First-principles data

Mg₃NF₃ [Pm3̄m] / r²SCAN+rVV10 / unit-cell volume 73.78 Å³ / number of formula units Z 1 / volume per atom 10.54 Å³